PaAgSiO₅ [C2/c, no. 15] was studied in HSE06, where its calculated VBM–CBM gap equals 4.5 eV. Within HSE06, ZnPtHfMg [F-43m, no. 216] (5 GPa) is found to have a calculated VBM–CBM gap of 0.0 eV. Within PBEsol, Au2Zn2F7 [C2/m] is found to have a calculated VBM–CBM gap of 0.0 eV. Within r2SCAN, Hg₃BeTeS₃ [Amm2, no. 38] is found to have a calculated VBM–CBM gap of 0.3 eV. Within HSE06, In₄P₆N₁₂S [Cm, no. 8] is found to have a calculated VBM–CBM gap of 1.5 eV. ordered BaS₀.₅Te₀.₅ [R-3m, no. 166] was studied in r2SCAN, where its calculated VBM–CBM gap equals 2.0 eV. CuLiNaPS₄ [I-4, no. 82] ((001)-plane biaxial strain: -1.6%) was studied in r2SCAN+D3(BJ), where its calculated VBM–CBM gap equals 2.3 eV. The (010) facet of AlNi₂P [P2₁/c, no. 14] (slab thickness = 5.4 Å) was studied in HSE06, where its calculated VBM–CBM gap equals 0.0 eV. Within HSEsol, GaSc₂Sb [Cmcm, no. 63] is found to have a calculated VBM–CBM gap of 0.0 eV. Within HSE06, Ti₃MgBa₂O₉ [P4/mmm, no. 123] is found to have a calculated VBM–CBM gap of 3.2 eV. Within HSE06+D3(BJ), Al2SeS [R3m] (on the lattice of Ga2SeS) is found to have a calculated VBM–CBM gap of 1.9 eV. Within HSE06, UPbBr₆ [C2/c, no. 15] is found to have a calculated VBM–CBM gap of 2.8 eV.